DFT results

Crystal & Symmetry & Method & Remark & Magnetic moment [μB/formula unit] \\
\hline
Al1 Nb1 O6 Ra2 & Fm-3m & r²SCAN & - & 0.00 \\
Co2 Mg1 O8 V2 & C2/m & r2SCAN+U & the magnetic order is undecided & 0.00 \\
zinc-blende InAs & F-43m & r2SCAN+rVV10 & - & 0.00 \\
Co2 Fe3 Pd1 & Cmmm & revPBE & another spin order may be lower & 12.49 \\
B1 Bi1 Cr1 P1 Te6 & Pca21 & r2SCAN+rVV10 & - & 0.00 \\
Li2 Pd1 Sb1 & Fm-3m & r2SCAN+rVV10 & - & 0.00 \\
O10 Sb1 V3 & P1 & r2SCAN+rVV10 & - & 0.00 \\
LaCu2Ga5 & Immm & r²SCAN & - & 0.00 \\